DFT results

TaMo2 (Fd-3m, #227) / DFT-HSE06 / wavenumber of the lowest-lying optical phonon at the Brillouin zone centre (negative if imaginary): 116.5 cm⁻¹
Mg3GeTe4 (I-42m, #121) / r²SCAN and r²SCAN+rVV10 / ε∞: 6.54 / ionic contribution to the dielectric constant: 3.37 / RI: 2.56 / linear birefringence: 0.057 / optical reflectivity at photon energies below Eg: 0.192 / αe: 42.6 Å³ per formula unit
Pb4Zr2Ta2O13 (P1) / r²SCAN + spin-orbit coupling / spin-splitting energy ΔE (VB): 4 meV / VB spin-splitting coefficient α: 0.12 eV Å / energy separation of the spin-split conduction bands: 2 meV / k-linear conduction-band spin-splitting coefficient: 0.14 eV Å
Sr2MgBiSb (Cmc21, #36), O_Sb / DFT-HSE06 / (+1/0) CTL above the VBM: 0.78 eV / donor ionization energy (+1/0): 0.39 eV / acceptor ionization energy (0/-1): 1.09 eV / (0/-1) CTL below the CBM: 0.09 eV
Hf7B4C4 (Immm, #71) / DFT-r2SCAN / avg. Im ε_inter for λ from 800 to 2500 nm: 19
glassy Hf0.59Si0.23Ta0.11La0.07Ox / r²SCAN+rVV10 (remark: a learned potential made the glass) / mass density (ρ): 7.373 g/cm3 / Young's modulus E: 118.300 GPa / cation coordination number (mean): 5.855 / mean bond distance: 2.054 Å / formation energy: -3.464 eV/atom
Mg4BAsSe4 (Pca21, #29), treated as non-magnetic / r²SCAN+rVV10 / E_f: -1.06 eV/atom
NaBiTeS (R3m, #160) / r²SCAN+rVV10 / valence-band hole effective mass within the ab plane: 0.82 m_0 / c-axis hole effective mass: 2.0 m_0
Ba3As2O8 (0001) deposited on cubic CdS (110) / r²SCAN+rVV10 with HSE06 band edges / valence-band offset (Ba3As2O8 minus CdS): -0.749 eV / conduction-band offset (Ba3As2O8 minus CdS): 3.41 eV
Mn5Si (Amm2, #38) / DFT-r2SCAN / volume per atom: 13.2 Å3/atom
MnPd4Cu2Te (R-3m, #166) / DFT-r2SCAN / E_f: -0.25 eV/atom
Pb3Se4 (C2/m, #12) / HSE12s+SOC / theoretical energy band gap: 0.00 eV